Computed values

According to r2SCAN with HSE06 band edges, a Si-on-B substitution in hexagonal Al3BC3 in P6_3cm (Wyck. 4b, frac. coords. 1/3 2/3 0.26) (remark: further charges may be stable) has a unpaired electrons (charge +1) of 0.00, a unpaired electrons (charge -1) of 0.00, a unpaired electrons (charge -2) of 1 and a unpaired electrons (charge -3) of 0.00.

According to r2SCAN with HSE06 band edges, an In-on-Cd substitution in monoclinic Mg5CdO6 in C2/m (remark: further charges may be stable) has a unpaired electrons (charge +1) of 0.00 and a unpaired electrons (charge 0) of 1.

At the r2SCAN with HSE06 band edges level, C on O's site in β-Sr2SiO4 in P21/c (site 4e at 0.35 0.23 0.82) (remark: further charges may be stable) shows a unpaired electrons (charge +4) of 0.00, a unpaired electrons (charge +2) of 2, a unpaired electrons (charge 0) of 2, a unpaired electrons (charge -1) of 1 and a unpaired electrons (charge -2) of 0.00.

At the r2SCAN+rVV10 with HSE06 band edges level, interstitial Au in AuPS4 in P-1 (remark: further charges may be stable) shows a unpaired electrons (charge +1) of 0.00 and a unpaired electrons (charge 0) of 1.

At the r2SCAN+rVV10 with HSE06 band edges level, an Al-site vacancy in monoclinic ordered CuAlTe1.5Se0.5 in C2 (remark: further charges may be stable) shows a unpaired electrons (charge -2) of 1 and a unpaired electrons (charge -3) of 0.00.

At the r2SCAN with HSE06 band edges level, a F-on-Se substitution in tetragonal ordered BeTe0.5Se0.5 in I-42d shows a unpaired electrons (charge +1) of 0.00, a unpaired electrons (charge 0) of 1 and a unpaired electrons (charge -1) of 0.00.

At the r2SCAN with HSE06 band edges level, a N-on-O substitution in O-form P2O5 (16b (0.07, 0.36, 0.47)) (remark: further charges may be stable) shows a unpaired electrons (charge 0) of 1 and a unpaired electrons (charge -1) of 0.00.

According to r2SCAN with HSE06 band edges, P on S's site in Ga2S3 in Imm2 (site 4d at 0 0.33 0.24) (remark: further charges may be stable) has a unpaired electrons (charge 0) of 1 and a unpaired electrons (charge -1) of 0.00.

At the r2SCAN+rVV10 with HSE06 band edges level, an In-site vacancy in rhombohedral ordered In0.5Al0.5As in R3m (remark: further charges may be stable) shows a unpaired electrons (charge +3) of 0.00, a unpaired electrons (charge +1) of 0.00, a unpaired electrons (charge -2) of 1 and a unpaired electrons (charge -3) of 0.00.

According to r2SCAN+rVV10 with HSE06 band edges, a Se-site vacancy in orthorhombic ordered ZrSe1.5S0.5 in Pmn2_1 (2a position with (x, y, z) = (0, 0.75, 0.37)) (remark: further charges may be stable) has a unpaired electrons (charge +2) of 0.00 and a unpaired electrons (charge +1) of 1.

At the r2SCAN with HSE06 band edges level, O on F's site in ErMoO4F in P21/c shows a unpaired electrons (charge +3) of 0.00, a unpaired electrons (charge +2) of 1, a unpaired electrons (charge +1) of 0.00, a unpaired electrons (charge 0) of 1 and a unpaired electrons (charge -1) of 0.00.

According to r2SCAN+rVV10 with HSE06 band edges, a Cu-site vacancy in tetragonal CuAlBr4 in P-42c (remark: further charges may be stable) has a unpaired electrons (charge 0) of 1 and a unpaired electrons (charge -1) of 0.00.

At the r2SCAN with HSE06 band edges level, a Si-on-P substitution in hexagonal Li3P in P6_3/mmc shows a unpaired electrons (charge +1) of 2, a unpaired electrons (charge 0) of 1 and a unpaired electrons (charge -1) of 0.00.

At the r2SCAN with HSE06 band edges level, a Sn-site vacancy in trigonal SrSnTeO6 in P312 shows a unpaired electrons (charge -4) of 0.00.

According to r2SCAN with HSE06 band edges, interstitial F in triclinic Ba4La3F17 in P1 has a unpaired electrons (charge 0) of 1 and a unpaired electrons (charge -1) of 0.00.

At the r2SCAN with HSE06 band edges level, a Si-site vacancy in tetragonal ordered CdSn0.5Si0.5P2 in I-4 shows a unpaired electrons (charge +2) of 0.00, a unpaired electrons (charge +1) of 1, a unpaired electrons (charge 0) of 0.00, a unpaired electrons (charge -1) of 1 and a unpaired electrons (charge -2) of 0.00.